Calculated properties

YFeSi3 (space group I4mm, #107) by r2SCAN meta-GGA => volume of the unit cell 156.5 Å³, number of formula units Z 2, volume per atom 15.65 Å³
PtCoAl2 (space group P4/mmm, #123) by DFT (PBEsol) => volume of the unit cell (4 atoms) 51.34 Å³